Calculated properties

K<sub>2</sub>CsPO<sub>4</sub> [I-42m], temperature: 300 / PET-OMAD, anharmonic (SCPH), static frequency at 300 K (on a structure that the potential relaxed and DFT didn't) / static frequency of the lowest Γ-point optical phonon at room temperature from SCPH with a machine-learned potential: 37 cm^-1
SrSnO3 [Imma], temperature: 300 / PET-OMAD, anharmonic (SCPH), static frequency at 300 K (on a structure that the potential relaxed and DFT didn't) / static frequency of the lowest Γ-point optical phonon at room temperature from SCPH with a machine-learned potential: 72 cm^-1
rhombohedral lanthanum gallium oxide, temperature: 300 / PET-MAD, anharmonic (SCPH), static frequency at 300 K, on a structure that the potential relaxed and DFT didn't / static frequency of the lowest Γ-point optical phonon at room temperature from SCPH with a machine-learned potential: 36 cm^-1